ordered Al0.75In0.25O (Amm2) / PBEsol+D3(BJ)-ATM / energy of formation -2.1 eV per atom
Fe2CoNi (P4/mmm) / r²SCAN / largest atomic moment 3.11 μB / magnetisation 2.21 T / size of the spin polarisation at Fermi level 75 % / lead of parallel spins over the best other order 45 meV per magnetic atom
Al6Sb4Te3 (Cc) / HSE06 / calculated band gap 1.8 eV
Y2RuB10 (Pbam) / r²SCAN / unscreened plasma energy of free electrons 2.48 eV / least unscreened plasma energy over polarisations 2.11 eV / lowest plasmon 20.63 eV / sunlight absorbed by an opaque piece 60 % / daylight through a 10 nm film 37 % / width of hyperbolic range 0.05 eV